Simulation summary

compound & space group & method & result \\
\hline
FeCN$_{2}$ & P-6m2 & SevenNet-l3i5 (machine-learned potential) & volume of the unit cell (Z = 2) 83.94 Å³ \\
TiOs2Ge & Fm-3m & DFT-PBEsol & volume of the unit cell (Z = 4) 222.7 Å³ \\